Simulation summary

With r2SCAN, we obtain for MgPd8Ga2 in C2/m a density of states at the Fermi energy of 0.35 per eV per atom.